formula  symmetry  case  method  theoretical energy band gap [eV]  measured
Mg5ZnSe3Te3  No. 156  +1.5% biaxial strain in the (11-20) plane, other dimensions held  HSE06 hybrid DFT  2.37  -
Cu3Ge  P63/mmc  -  WC  0.00  -
rock salt BaO  No. 225  -  LC-ωPBE  8.56  band gap = 4.0 eV (rocksalt)
Y3Au7Ge4  No. 12  -  HSE06 hybrid DFT  0.00  -